DFT results

Sn3Ge (P2/c), temperature: 300, bands: hse06, doping: 20 by Boltzmann transport at a constant relaxation time (r²SCAN's bands fitted to HSE06's, with spin-orbit coupling) -> maximum p-type power factor at 300 K (τ = 10 fs) 3.2 μW/(cm K²), maximum p-type power factor along the best axis at 300 K (τ = 10 fs) 13.9 μW/(cm K²), ratio of the maximum p-type power factor along the best axis to the worst-axis power factor at the same carrier concentration and 300 K 8.2